DFT results

compound, symmetry, system, method, remark, result, measured
strontium hexaaluminate (SrAl12O19), -, "neutral V_Al, 12k site at (0.17, 0.34, 0.11), Al-rich conditions", r2SCAN, -, formation energy 11.49 eV, -
MnCoPtNi, "Pmmm, orthorhombic", -, r2SCAN+SOC, -, net magnetic moment 1.71 μB/atom, -
AlTaO4, I41md, -, r2SCAN+D3(BJ), -, formation energy -3.19 eV/atom, -
RbPu2SbS8, "Cm, monoclinic", -, r2SCAN+rVV10, -, energy above hull 0.0 meV/atom; cohesive energy 4.21 eV/atom; density 5.22 g/cm³; formation energy with spin-orbit coupling -1.252 eV/atom, -
Li5Pt2H9, "I4/mcm, tetragonal", p-type conduction, HSE06 + SOC, -, Seebeck coefficient at 300 K (doping 1e+18 per cm³) 568 μV/K; Seebeck coefficient at 300 K (doping 1e+19 per cm³) 370 μV/K; Seebeck coefficient at 300 K (doping 1e+20 per cm³) 174 μV/K; Seebeck coefficient at 300 K (doping 1e+21 per cm³) 34 μV/K, -
Tl3CmS3, "P21/m, monoclinic", -, r2SCAN+rVV10, -, "electrons per atom (filled shells, S 3p) 4.6; band centre from the valence band top (filled shells, S 3p) -2.07 eV", -
Ba5BiPo4O15, "C2/m, monoclinic", -, r2SCAN, -, theoretical band gap with spin-orbit coupling 0.00 eV, -
Ca2BiVO6, "Cmc21, orthorhombic", Mo_V, r2SCAN with HSE06 band edges, -, unpaired electrons (charge +1) 0.00; unpaired electrons (charge 0) 1, -
TiSi2O5, "Immm, orthorhombic", -, r2SCAN+U, -, net magnetic moment 0.00 μB/atom, -
Ce4PaO10, I4/mmm, -, r2SCAN, -, absorption of a small sphere in water (400 to 700 nm) 1.8 μm²/μm³; absorption of a small sphere in water (700 to 1350 nm) 0.46 μm²/μm³, -
BaSrCa2S4, "Imma, orthorhombic", -, HSE06, -, electronic permittivity 4.41; refractive index 2.10; birefringence 0.005; reflectance below the gap 0.126; electronic polarisability 26.7 Å³ per formula unit, -
Pu2O2Se, "P-3m1, trigonal", -, r2SCAN, -, energy above hull 0.0 meV/atom; cohesive energy 5.98 eV/atom; density 10.5 g/cm³; formation energy with spin-orbit coupling -3.025 eV/atom, -
YNi2Al, "R-3m, rhombohedral", -, r2SCAN, -, permittivity at 633 nm (ε1) -5.8; permittivity at 633 nm (ε2) 16, -
CsCr5Se8, "C2/m, monoclinic", under 1 GPa pressure, PBEsol+DMFT, -, largest lasting moment of a d shell in the paramagnet 3.198 μB; largest instantaneous moment of a d shell 3.409 μB, -
Ba3NpHf2O9, P-3m1, -, r2SCAN, -, electron mass (along c) 14 m_e, -
yttrium sesquitelluride(010) slab, "Fddd, orthorhombic", t_film = 12.1 Å, HISS, -, surface electron affinity 3.94 eV, -
VFe, Pm-3m, -, OFR2, -, net magnetic moment 0.42 μB/atom, "saturation moment per atom = 0.49 μB (CuZn type, 0 K, ordered state)"
germanium oxide, "Ama2, orthorhombic", -, r2SCAN, -, mean phonon frequency (Ge) 301 cm-1; mean phonon frequency (O) 490 cm-1, -
1T-niobium ditelluride, "P-3m1, trigonal", -, rVV10, -, density of states within about 0.2 eV of the Fermi level 0.720 states/eV per atom; mean Fermi velocity 4.083 10⁵ m/s, -
Ag2CO3, P21/m, "Ag vacancy, in equilibrium with the phases into which the crystal would decompose", r2SCAN with HSE06 band edges, -, formation energy with Fermi level at valence band top (charge 0) 1.22 eV; formation energy with Fermi level at valence band top (charge -1) 1.33 eV, -
Tl2Co3AcF12, "R-3, rhombohedral", -, r2SCAN+U, -, field gradient Vzz (Tl) -8.68 ×10²¹ V/m²; field gradient's asymmetry (Tl) 0.00; field gradient Vzz (Co) 8.79 ×10²¹ V/m²; field gradient's asymmetry (Co) 0.99; quadrupole coupling size (Co) 89.3 MHz; highest NQR line (Co) 17.1 MHz, -
monoclinic RhBi2, -, -, r2SCAN, -, colour CIELAB (L*) 80; colour CIELAB (a*) 0.00; colour CIELAB (b*) -2; colour CIELAB (C*) 2, -
Mn7Cu2Ga3, Immm, (132) surface, r2SCAN, -, work function 4.39 eV, -
KLuBeS3, "Cmcm, orthorhombic", -, r2SCAN, -, energy above hull 43 meV/atom; cohesive energy 4.76 eV/atom; density 3.90 g/cm³, -
C2H5N5, "P31, trigonal", -, r2SCAN+rVV10, -, energy above hull 206 meV/atom; cohesive energy 4.29 eV/atom; density 1.62 g/cm³, -
Sr3Ga4Al7, "C2/m, monoclinic", -, r2SCAN, -, elastic constant (C46) 1.1 GPa, -
In2Al2PSb3, "P-4m2, tetragonal", -, PBEsol, -, theoretical widest gap near the Fermi level 0.403 eV; theoretical gap between filled and empty levels 0.403 eV, -
FeMnPt3Ni, "P4mm, tetragonal", under 6 GPa pressure, LDA, not the ground state, theoretical band gap 0.00 eV, -
LaRhIn2, "Cmcm, orthorhombic", -, r2SCAN, -, shear modulus 28.1 GPa; Young's modulus 75.6 GPa; Poisson ratio 0.34; density 8.42 g/cm³; hydrostatic bulk modulus 80.8 GPa; universal anisotropy index 2.6, -
La3AsO3(001) slab, "C2/m, monoclinic", "outermost layer O, subsurface La, from the bulk band edges", r2SCAN, -, surface electron affinity 1.21 eV, -
Sc2Au3In, "P-3m1, trigonal", -, r2SCAN, -, "electrons per atom (filled shells, Sc 3d) 1.9; band centre from the Fermi level (filled shells, Sc 3d) -2.59 eV; electrons per atom (filled shells, Au 5d) 9.6; band centre from the Fermi level (filled shells, Au 5d) -5.17 eV; electrons per atom (filled shells, In 5s) 1.3; band centre from the Fermi level (filled shells, In 5s) -6.09 eV", -
manganese hexafluorosilicate, "R-3, rhombohedral", -, r2SCAN+U and HSE06, -, static dielectric constant 5.3, -